r²SCAN+rVV10 with the gap of HSE06, with independent particles predicts that Hg3ZnAu8O16 (P-4m2, No. 115) has an extinction coefficient k of the film at 633 nm of 0.00 and a refractive index n of the film at 633 nm of 2.51.
DFT (r2SCAN) predicts that SrCaAgAu (F-43m, No. 216) has an interband ε_2 at 3 eV of 5.4 and an interband ε_2 at 5 eV of 5.2.
r²SCAN with HSE06 band edges predicts that LaCu2 on Si(001) (remark: this method failed its lab check) has an electron barrier height of 0.11 eV and a hole barrier height of 1.01 eV.
DFT (r2SCAN) gives MgAg2In (Fm-3m, No. 225) a vibrational free energy at 50 K of 20 meV per atom, a vibrational free energy at 100 K of 13 meV per atom, a vibrational free energy at 200 K of -16 meV per atom, a vibrational free energy at 298 K of -56 meV per atom, a vibrational free energy at 600 K of -223 meV per atom and a vibrational free energy at 1000 K of -505 meV per atom.
DFT (r2SCAN) predicts that YMg2ZnSn2 (Pmc2_1, No. 26) has a V_zz(Y) of -2.69 ×10²¹ V/m², an Y-site field-gradient asymmetry parameter of 0.92, a V_zz(Zn) of 2.19 ×10²¹ V/m², a Zn-site field-gradient asymmetry parameter of 0.78, a magnitude of C_Q(Zn) of 6.45 MHz and a highest NQR transition frequency for Zn of 1.77 MHz.
r²SCAN+rVV10 gives amorphous Si90O10 at 2.385 g/cm³ (remark: a learned potential made the glass) a phonon heat capacity C_v(500 K) in the harmonic approximation of 0.840 J/g·K and a phonon heat capacity C_v(600 K) in the harmonic approximation of 0.864 J/g·K.
DFT (r2SCAN) predicts that Ba2AgIn3Al4 (P-4m2, No. 115) has an interband ε_2 at 3 eV of 16 and an interband ε_2 at 5 eV of 4.6.
DFT (r2SCAN) gives Fe2Pd6Ge (Fmmm, No. 69) a formation energy of -0.24 eV per atom.
HLE17 gives B substituting for Si (site 1 of 2) in δ′-SrSiO3 (P21/c) (1 in 8) a cell spin magnetic moment of 0.984 μ_B and a maximum site-projected spin moment of 0.437 μ_B.
r²SCAN+rVV10 predicts that Ra4SbBr4 (C2/m, No. 12) has a Ra-6d N(E_F) per eV per Ra atom of 0.78, a Sb-5s N(E_F) per eV per Sb atom of 0.025, a Sb-5p N(E_F) per eV per Sb atom of 0.041 and a Br-4p N(E_F) per eV per Br atom of 0.030.
DFT (LDA) predicts that Mn2CoNi3Au2N (Fmm2) (remark: doubtful: it includes the strain energy of another functional's geometry) has a Mn2Ni4Au2N–Mn2Co4Au2N mixing energy (I4/mmm endmembers as reference) of -1.122 meV per atom.
DFT (r2SCAN) predicts that Sc6Rh7Al16 (Fm-3m, No. 225) has a maximum phonon frequency of 398 cm⁻¹, a phonon band centre of 229 cm⁻¹, a Debye temperature from the mean phonon frequency of 440 K, a largest frequency gap in the phonon band structure of 6 cm⁻¹, an E_ZPE of 42.7 meV per atom and a constant-volume specific heat capacity at 298 K of 0.454 J/g·K.
rVV10 predicts that PF3 (Ama2) (at 1.5 GPa) has a min. optical phonon freq. at Γ (imag. as negative) of 68.71 cm⁻¹.
r²SCAN+rVV10 predicts that Na4Dy3ErSe8 (R-3m, No. 166) has an electron DOS mass m_de of 1.1 m₀, a conduction band effective density of states N_c at 300 K of 2.9e+19 cm⁻³, an energy separation to the next conduction band of 0.01 eV, a m_h* of 0.74 m₀, a hole DOS effective mass of 1.4 m₀ and a hole effective density of states (Nv) at 300 K of 4.4e+19 cm⁻³.
r²SCAN+rVV10 gives C7H8ClN3O4S2 (P2_1, No. 4) an electron DOS mass m_de of 12 m₀, a conduction band effective density of states N_c at 300 K of 9.9e+20 cm⁻³, an energy separation to the next conduction band of 0.00 eV, a m_h* of 15 m₀, a hole DOS effective mass of 18 m₀ and a hole effective density of states (Nv) at 300 K of 2e+21 cm⁻³.
DFT (r2SCAN) gives RhZnIn2 (P6_3/mmc, No. 194) a volume-normalised absorption cross-section of a small spherical particle in water over 400–700 nm of 15 μm²/μm³ and a volume-normalised absorption cross-section of a small spherical particle in water over 700–1350 nm of 6.6 μm²/μm³.
DFT (r2SCAN) predicts that Mn2CrGa (P4/mmm, No. 123) has a saturation magnetic polarisation J_s of 0.83 T and a spin polarisation P(E_F) of -15 %.
r²SCAN+D3(BJ) gives CaAgSeBr (R-3m, No. 166) (lattice parameters set to CaAgSeI values) a min. optical phonon freq. at Γ (imag. as negative) of 31.23 cm⁻¹.
r²SCAN, against HSE06's band edges predicts that the point defect H_i in BaSi3O7 (P2_1, No. 4) has a donor transition level below the conduction band minimum of 2.09 eV, an acceptor transition level relative to the valence band maximum of 4.63 eV, a depth of the deepest CTL from the closest band edge of 2.09 eV and an E_f(H_i⁺) at the VBM referenced to H2(g) of -2.71 eV.
DFT (r2SCAN) predicts that a (1 1 0)-oriented surface of Ca4Ta6O19 (I23, No. 197) has a surface energy γ of 1.04 J m⁻².
DFT (r2SCAN) gives RbBi2(SeO3)F5 (P2_1/c, No. 14) an E above hull of 0.0 meV per atom, an energy of cohesion of 3.83 eV per atom, a mass density of 6.40 g/cm3 and a formation energy per atom including spin-orbit coupling of -2.003 eV per atom.
r²SCAN+rVV10 predicts that an Au(111) coating on GeO2(100) (rutile type) has an interface distance d_int of 2.64 Å.
hybrid DFT (HSE06) predicts that a nearest-neighbor Sn_Ge–V_Ge pair in zinc-blende SiGe (ordered alloy phase) (remark: Sn_Ge–v_Ge(-1) can rearrange into a lower defect; Sn_Ge(0) can rearrange into a lower defect; v_Ge(-1) can rearrange into a lower defect) has an E_b for Sn_Ge^{0} + V_Ge^{1-} ⇌ (Sn_Ge–V_Ge)^{1-} (positive = bound) of 0.43 eV.
r²SCAN+rVV10 predicts that Y8Bi3SbTe4 (R-3m) has an interband ε_2 at 0.5 eV of 2.5, an interband ε_2 at 0.75 eV of 1.0, an interband ε_2 at 1 eV of 0.59, an interband ε_2 at 1.25 eV of 1.0, an interband ε_2 at 1.5 eV of 2.7 and an interband ε_2 at 2 eV of 5.6.
r²SCAN+rVV10 gives Cu2GaTe2Se (Cc, No. 9) a V_zz(Ga) of -2.48 ×10²¹ V/m², a Ga-site field-gradient asymmetry parameter of 0.75, a magnitude of C_Q(Ga) of 10.3 MHz, a highest NQR transition frequency for Ga of 5.59 MHz, a V_zz(Se) of -14.1 ×10²¹ V/m² and a Se-site field-gradient asymmetry parameter of 0.84.
r²SCAN shifted to the HSE06 gap predicts that Sr(IO3)2 (P-1) has a refractive index n along b* at 589 nm of 1.90, a n (λ = 589 nm, E at 6° to a) of 1.98 and a refractive index at 589 nm approximately along c* of 2.01.
r²SCAN+rVV10 gives Cu2MgSiSe2S2 (C2, No. 5) a formation energy of -0.74 eV per atom.
hybrid DFT (HSE06) gives the point defect S_P in Nb4InC2P (P-6m2, No. 187) (1/4 substitution) an energy of substitution of -0.05 eV.
DFT (r2SCAN) gives HfFeAs (Pnma, No. 62) a magnetic moment of 0.00 μB/atom.
r²SCAN+rVV10 gives a-(SnO2)0.675(Al2O3)0.199(Ga2O3)0.126 (remark: a learned potential made the glass) a site-averaged Al Born charge of 2.97 e, a site-averaged Ga Born charge of 3.02 e, a site-averaged O Born charge of -2.01 e and a site-averaged Sn Born charge of 4.02 e.
r²SCAN+rVV10 gives LiSrBi (Pnma, No. 62) (T = 600 K) a phonon frequency below which 50% of the heat is carried for a grain size of 100 nm of 46 cm⁻¹ and a phonon frequency below which 90% of the heat is carried for a grain size of 100 nm of 76 cm⁻¹.
r²SCAN+U predicts that RbKCuF4 (Cmcm, No. 63) has an E above hull of 16 meV per atom and a mass density of 3.88 g/cm3.